compound, case, theory, ⟨d⟩ from the doped site to its 8 NNs [Å], relative change in mean atomic volume [%]
Th3P4-type zirconium(IV) nitride, "Re_Zr center, 1 out of 12", r2SCAN, 2.307, 0.417